First-principles data

[r2SCAN] La3ZnGe2 in Pnma: average La Bader charge = 1.25 e, average Zn Bader charge = -0.54 e, average Ge Bader charge = -1.61 e
[r2SCAN+U] LiMn2SbO6 in R3: average Li Bader charge = 0.91 e, average Mn Bader charge = 1.80 e, average Sb Bader charge = 3.01 e, average O Bader charge = -1.25 e
[r2SCAN] Sc3Pt in Cmcm: average Sc Bader charge = 0.99 e, average Pt Bader charge = -2.98 e
[r2SCAN+rVV10] AuInSe2 in P42/m: average Au Bader charge = -0.09 e, average In Bader charge = 1.15 e, average Se Bader charge = -0.53 e
[r2SCAN] Tb6Ni2Ga in Immm: average Tb Bader charge = 0.92 e, average Ni Bader charge = -1.75 e, average Ga Bader charge = -2.02 e
[r2SCAN+rVV10] La5SnTe4 in I4/m: average La Bader charge = 1.51 e, average Sn Bader charge = -1.84 e, average Te Bader charge = -1.43 e
[r2SCAN] Ti6Mn5Rh in Immm: average Ti Bader charge = 1.18 e, average Mn Bader charge = -1.03 e, average Rh Bader charge = -1.90 e
[r2SCAN+U] Ba3MgMo2O9 in C2: average Ba Bader charge = 1.59 e, average Mg Bader charge = 1.77 e, average Mo Bader charge = 2.59 e, average O Bader charge = -1.30 e
[r2SCAN] La2SiBC in P2_1/m: average La Bader charge = 1.51 e, average Si Bader charge = -0.85 e, average B Bader charge = 0.03 e, average C Bader charge = -2.21 e
[r2SCAN+U] AgV(SO4)2 in R-3: average Ag Bader charge = 0.81 e, average V Bader charge = 2.08 e, average S Bader charge = 4.09 e, average O Bader charge = -1.38 e
[r2SCAN+U] CuFe2H2As2O10 in P-1: average Cu Bader charge = 1.28 e, average Fe Bader charge = 1.95 e, average H Bader charge = 0.64 e, average As Bader charge = 2.84 e, average O Bader charge = -1.21 e
[r2SCAN+U] Na2AlCrO4 in P2/m: average Na Bader charge = 0.86 e, average Al Bader charge = 2.57 e, average Cr Bader charge = 1.82 e, average O Bader charge = -1.53 e
[r2SCAN] Ca4Ag3Au in P4/mmm: average Ca Bader charge = 1.35 e, average Ag Bader charge = -1.29 e, average Au Bader charge = -1.52 e
[r2SCAN] KNaNbF6 in C2/c: average K Bader charge = 0.92 e, average Na Bader charge = 0.91 e, average Nb Bader charge = 2.71 e, average F Bader charge = -0.76 e
[r2SCAN] Y8SiSe3S3 in R-3m: average Y Bader charge = 1.55 e, average Si Bader charge = -2.19 e, average Se Bader charge = -1.62 e, average S Bader charge = -1.79 e
[r2SCAN] Ta4AuC2S in P-6m2: average Ta Bader charge = 1.66 e, average Au Bader charge = -1.18 e, average C Bader charge = -2.05 e, average S Bader charge = -1.34 e